Computed values

compound  space group  functional  remark  net magnetic moment [μB/atom]
CoO2  C2/m  r2SCAN+U  -  0.00
NpPd2Sb  Fm-3m, #225  r2SCAN+rVV10  -  0.00
HfNbNi2Si4  P4mm  LDA  doubtful  0.00
alpha-KrF2  I4/mmm  r2SCAN+rVV10  -  0.00
SrNiIrAs2  I-4m2, #119  r2SCAN  -  0.20
CuPdSbS3  P212121  r2SCAN  -  0.00
MgPd8Au2  C2/m, #12  r2SCAN  -  0.08
RbBaUS4  I4mm, #107  r2SCAN+rVV10  -  0.00